At the r2SCAN+rVV10 level, RbKGeI4 in I4mm shows a mean Bader charge (Rb) of 0.85 e, a mean Bader charge (K) of 0.87 e, a mean Bader charge (Ge) of 0.73 e and a mean Bader charge (I) of -0.61 e.
At the r2SCAN with spin–orbit coupling level, electron carriers in Ca₃WO₆ in R-3, #148 shows a highest power factor over relaxation time (300 K) of 10 ×10¹⁰ W/(m K² s), a highest power factor over relaxation time (600 K) of 11 ×10¹⁰ W/(m K² s) and a highest power factor over relaxation time (900 K) of 9.7 ×10¹⁰ W/(m K² s).
At the HSE06 level, Ca incorporated on the Y sublattice adjacent to a missing Y atom in cubic Y₂O₃ (remark: the host may rearrange around Ca_Y–v_Y(0); the host may rearrange around v_Y(+1)) shows a binding energy (positive if they attract) (Ca_Y(-1) + v_Y(+1) → Ca_Y–v_Y(0)) of 0.58 eV.
According to r²SCAN, a neutral O vacancy in ErRuAsO in P4/nmm (O-rich) has a formation energy of 6.1 eV.
At the HSE06 with spin–orbit coupling level, Ba4BiSbO in I4mm shows a undoped conductivity over relaxation time (600 K) of 0.0032 ×10¹⁸ per Ω m s and a undoped conductivity over relaxation time (900 K) of 0.053 ×10¹⁸ per Ω m s.
At the r²SCAN level, Mg₅In₂Ga₂ in Cmce, #64 shows a plasma frequency of 5.07 eV, a rms Fermi velocity of 7.33 ×10⁵ m/s, a resistivity times mean free path of 15.2 ×10⁻¹⁶ Ω m², a lowest plasma frequency of 3.97 eV, a highest plasma frequency of 5.64 eV and a resistivity times mean free path along best axis of 12.8 ×10⁻¹⁶ Ω m².
According to r2SCAN+rVV10 with HSE06 band edges, monolayer PbI₂ supported on ZrN (100) (remark: the sheet didn't stay whole; this method failed a lab check: a barrier's change between two contacts, against spectra) has a hole barrier of 1.276 eV.
According to r2SCAN+rVV10, a cubic Ca (111)/tetragonal Nb₅Se₄ (110) stack, fit 2 has a work of separation of 1.42 J/m², a shortest distance across of 2.76 Å and a contact potential of -0.725 eV.
According to r²SCAN, Ag in an interstitial position in N₀.₅₇₁₄Si₀.₄₂₈₆ glass (EF = E_VBM, μ_Ag = E(fcc Ag) per atom, average over sites) (remark: the same calculation in HSE06 failed its lab check in oxides; a learned potential made the glass) has a formation energy (charge +2) of 0.89 eV, a formation energy (charge +1) of 0.40 eV, a formation energy (charge 0) of 2.42 eV and a formation energy (charge -1) of 4.09 eV.
According to HSE06, MgSiP₂ in Pna2₁, #33 has a magnetic moment of 0.0 μB/atom.
According to r2SCAN+rVV10 with HSE06 band edges, H in an interstitial position in Mg₃CdTe₄ in P-4m2, #115 has a transition level above valence band (+1/-1) of 1.29 eV and a transition level below conduction band (+1/-1) of 1.48 eV.
According to r2SCAN with HSE06 band edges, TiFe2Ga on GaN(000-1) (remark: this method failed its lab check) has an electron barrier of 0.51 eV and a hole barrier of 2.64 eV.